Computed values

Task: estimate the r²SCAN+DMFT at 600 K with a fixed double counting result for Mn₈Pr₄GeSi₃C₄ (P4mm) (remark: 4f levels left out).
Answer: smaller of the magnetic-ion shares of the valence and conduction band edge states in DMFT, taken as 0 when no gap exists or a wide band sets it 0.00 %

Q: What does r²SCAN+DMFT at 600 K with a fixed double counting give for LaFe2GeC (Cmcm) (double counting: fixed, bands: r2scan, kelvin: 600)?
A: The smaller of the magnetic-ion shares of the valence and conduction band edge states in DMFT, taken as 0 when no gap exists or a wide band sets it is 0.00 %.

Q: What does r²SCAN+DMFT at 600 K with a fixed double counting give for Fe3Rh (Fm-3m) (double counting: fixed, bands: r2scan, kelvin: 600)?
A: The smaller of the magnetic-ion shares of the valence and conduction band edge states in DMFT, taken as 0 when no gap exists or a wide band sets it is 0.00 % and the DMFT average long-lived local moment per Fe atom is 2.27 Bohr magnetons.

Q: What does PBEsol+DMFT at 600 K with a fixed double counting give for VTiCa₂N₄ (P4mm) (double counting: fixed, bands: pbesol, kelvin: 600)?
A: The smaller of the magnetic-ion shares of the valence and conduction band edge states in DMFT, taken as 0 when no gap exists or a wide band sets it is 0.00 %.